Computed values

* rhombohedral RbMnCl₄ [R-3, rhombohedral]: r2SCAN+U crystal density 2.77 g/cm³, energy above the lowest-energy combination of other phases 32 meV atom⁻¹
* FeSi-type RuSi [P213], (001) surface, 7.0 Å film: HSE06 hybrid DFT vacuum work function 4.76 eV
* rhombohedral AgAlS₂ [R-3m, rhombohedral]: HSE06 hybrid DFT calculated VBM–CBM gap 1.91 eV; vs observed: AgAlS2 (chalcopyrite, I-42d): band gap = 3.13 eV
* rhombohedral Ta₂CuBe₃ [R-3m, rhombohedral]: r2SCAN meta-GGA (remark: the magnetic order is undecided) maximum magnetic moment on an individual atom 0.26 μ_B, net magnetization 0.00 T, absolute value of the spin polarization at E_F 0.0 %, energy gain of the FM state over the most stable alternative spin configuration -3 meV per magnetic atom